Calculations on Fe3WO6 in Pa-3 with r²SCAN+U yield a net magnetisation per formula unit of 0.00 Bohr magnetons.
With HISS, we obtain for orthorhombic Gd$_2$B$_3$C$_2$ in No. 65 (remark: other calculations of this phase find no net moment) a total spin moment of 14.44 μB per formula unit.
Calculations on orthorhombic CrRe$_3$N$_2$ in No. 38 with r²SCAN yield a total magnetic moment per formula unit of 0.00 μB.
Calculations on KSr2RuNb2O9 in P2/m with PBEsol yield a net magnetisation of 0.00 μB per formula unit.
Calculations on Cd31SnSe24S8 in P1 with HSEsol yield a magnetic moment of 0.00 μB per formula unit.
Calculations on Li2NiMnO4 in P2 with r²SCAN+U yield a magnetic moment of 3.00 μB/formula unit.
Calculations on orthorhombic CeV$_2$O$_5$ in No. 63 with r²SCAN+U yield a magnetic moment of 0.00 μB/formula unit.
With r²SCAN+rVV10, we obtain for BaPo2 in I4/mcm a net magnetic moment of 0.00 μB/formula unit.